Computed values

When AsTeSe glass (atomic ratio As:Te:Se = 43:32:25) is calculated with r2SCAN+rVV10 (remark: a learned potential made the glass), the vibrational entropy at 300 K is 5.38 k_B per atom and the zero-point energy is 23.1 meV/atom.
We ran r2SCAN+rVV10 on SbS glass (atomic ratio Sb:S = 27:73) (remark: a learned potential made the glass) and found that its vibrational entropy at 300 K is 4.25 k_B per atom and its zero-point energy is 35.9 meV/atom.
We ran r2SCAN+rVV10 on amorphous Hf78Y22 oxynitride with 47% N (remark: a learned potential made the glass) and found that its vibrational entropy at 300 K is 2.56 k_B per atom and its zero-point energy is 65.5 meV/atom.
When Si–Y–B–O–N glass (21.5 at.% Si, 11.6 at.% Y, 8.3 at.% B, 30.5 at.% O and 28.2 at.% N) is calculated with r2SCAN+rVV10 (remark: a learned potential made the glass), the vibrational entropy at 300 K is 1.72 k_B per atom and the zero-point energy is 100 meV/atom.